Calculated properties

When CaCuBi [P6_3/mmc] is calculated with r²SCAN+rVV10, the interband contribution to ε2 at 3 eV is 12 and the interband contribution to ε2 at 5 eV is 6.3.